First-principles data

[r2SCAN+SOC] BaTiV2O8 (space group No. 164): VB spin splitting = 0.00 meV, valence-band spin-splitting coefficient α = 0.00 eV Å, spin-splitting energy ΔE (CB) = 0.00 meV, CB spin-splitting coefficient α = 0.00 eV Å
[r²SCAN] TaPd6In (space group P4/mmm): Re(ε) at 633 nm = 6.1, imaginary part of the dielectric constant at a wavelength of 633 nm = 36
[r²SCAN] AgFe4MnSe8 (space group No. 216) (remark: not the ground state): computed E_gap = 0.00 eV
[r²SCAN] fcc cobalt, NM calculation: formation energy = 0.50 eV/atom [expt.: Co (β, fcc, Fm-3m): formation enthalpy = 0.11 kcal/mol, or 0.00477 eV/atom (298 K, relative to α hexagonal Co)]